crystal, symmetry, functional, result
trigonal Te(10-10) with an α-V2C(110) overlayer, -, r2SCAN+rVV10, closest atomic contact across the interface 2.57 Å; interfacial dipole -1.01 eV
Ba6IrSr3, Cmcm, r²SCAN, average net Bader charge per Ba atom 0.51 e; average net Bader charge per Sr atom -0.24 e; average net Bader charge per Ir atom -2.31 e
Br6Li4Mg, Cc, r2SCAN+rVV10, energy above hull (E_hull) 76 meV per atom; E_coh 3.22 eV/atom; density 3.07 g/cm3
TiMo4Re2Se8, P-1, r²SCAN, bulk modulus 55 GPa
F11Ir2Tl, Ibam, r²SCAN, "unsigned on-site spin magnetic moment (Ir, w/ SOC) 0.74 μB; net spin moment with SOC 3.42 μB per formula unit"
Ba(SH)2, P-3m1, r2SCAN with spin–orbit coupling, magnitude of the valence-band spin splitting 0.00 meV; k-linear spin-splitting coefficient of the valence band 0.00 eV Å; conduction-band spin splitting Δc 0.00 meV; conduction-band spin-splitting constant α 0.00 eV Å
Ti5In4Ga, P4/mmm, r²SCAN, total magnetic moment per atom 0.0 Bohr magnetons per atom
LuTe3, P-1, r2SCAN+D4, formation energy ΔEcp relative to the most competing phases 108 meV per atom; density of states at the Fermi level 0.19 per eV per atom